First-principles data

Within DFT (r2SCAN), orthorhombic Ti₂V (Cmmm, no. 65) is found to have an E_hull of 43 meV per atom, an E_coh of 4.65 eV per atom, an electronic DOS g(E_F) of 1.18 per eV per atom, a bare electronic specific heat coefficient γ of 8.34 mJ/(mol K²) and a mass per unit volume of 4.90 g/cm^3.

tetragonal Ti₃CuGa₂ (P4/mmm, no. 123) was studied in DFT (r2SCAN), where its E_hull equals 48 meV per atom, its E_coh equals 4.32 eV per atom, its electronic DOS g(E_F) equals 0.49 per eV per atom, its bare electronic specific heat coefficient γ equals 6.96 mJ/(mol K²) and its mass per unit volume equals 6.37 g/cm^3.

Within DFT (r2SCAN), hexagonal Ti₅Sb₃N (P6₃/mcm, no. 193) is found to have an E_hull of 49 meV per atom, an E_coh of 4.82 eV per atom, an electronic DOS g(E_F) of 0.69 per eV per atom, a bare electronic specific heat coefficient γ of 14.67 mJ/(mol K²), a mass per unit volume of 6.82 g/cm^3 and a spin-orbit-corrected formation energy per atom of -0.831 eV per atom.

Within DFT (r2SCAN), tetragonal Ba₂Cu₃O₄I₂ (I4/mmm, no. 139) is found to have an E_hull of 36 meV per atom, an E_coh of 4.21 eV per atom, an electronic DOS g(E_F) of 0.14 per eV per atom, a bare electronic specific heat coefficient γ of 3.6 mJ/(mol K²), a mass per unit volume of 5.23 g/cm^3 and a spin-orbit-corrected formation energy per atom of -1.510 eV per atom.

rhombohedral Mg₄Pd₂Ag (R-3m, no. 166) was studied in DFT (r2SCAN), where its E_hull equals 38 meV per atom, its E_coh equals 3.01 eV per atom, its electronic DOS g(E_F) equals 0.36 per eV per atom, its bare electronic specific heat coefficient γ equals 6.02 mJ/(mol K²) and its mass per unit volume equals 5.44 g/cm^3.

AgCd2GaO4 (I-42m) was studied in DFT (r2SCAN), where its E_hull equals 80 meV per atom, its E_coh equals 3.66 eV per atom, its electronic DOS g(E_F) equals 0.011 per eV per atom, its bare electronic specific heat coefficient γ equals 0.24 mJ/(mol K²) and its mass per unit volume equals 6.53 g/cm^3.

NbCrPd6 (P4/mmm) was studied in DFT (r2SCAN), where its E_hull equals 0.0 meV per atom, its E_coh equals 4.64 eV per atom, its electronic DOS g(E_F) equals 0.41 per eV per atom, its bare electronic specific heat coefficient γ equals 7.76 mJ/(mol K²) and its mass per unit volume equals 10.78 g/cm^3.

rhombohedral BaIrCu₂ (R-3m, no. 166) was studied in DFT (r2SCAN), where its E_hull equals 75 meV per atom, its E_coh equals 4.32 eV per atom, its electronic DOS g(E_F) equals 0.48 per eV per atom, its bare electronic specific heat coefficient γ equals 4.52 mJ/(mol K²), its mass per unit volume equals 8.79 g/cm^3 and its spin-orbit-corrected formation energy per atom equals -0.083 eV per atom.

orthorhombic Y₅Ge₆ (Cmmm, no. 65) was studied in DFT (r2SCAN), where its E_hull equals 45 meV per atom, its E_coh equals 4.85 eV per atom, its electronic DOS g(E_F) equals 0.38 per eV per atom, its bare electronic specific heat coefficient γ equals 9.9 mJ/(mol K²) and its mass per unit volume equals 5.95 g/cm^3.

Within DFT (r2SCAN), cubic Ca₃Fe₄Ge₄ (I-43m, no. 217) is found to have an E_hull of 99 meV per atom, an E_coh of 4.02 eV per atom, an electronic DOS g(E_F) of 0.68 per eV per atom, a bare electronic specific heat coefficient γ of 17.6 mJ/(mol K²) and a mass per unit volume of 5.04 g/cm^3.

CeAuAl (Pnma) was studied in DFT (r2SCAN), where its E_hull equals 0.0 meV per atom, its E_coh equals 4.43 eV per atom, its electronic DOS g(E_F) equals 0.95 per eV per atom, its bare electronic specific heat coefficient γ equals 6.75 mJ/(mol K²), its mass per unit volume equals 8.98 g/cm^3 and its spin-orbit-corrected formation energy per atom equals -0.798 eV per atom.

Within DFT (r2SCAN), monoclinic Ba₂Rh₂In₃ (C2/m, no. 12) is found to have an E_hull of 12 meV per atom, an E_coh of 3.71 eV per atom, an electronic DOS g(E_F) of 0.42 per eV per atom, a bare electronic specific heat coefficient γ of 6.93 mJ/(mol K²) and a mass per unit volume of 7.40 g/cm^3.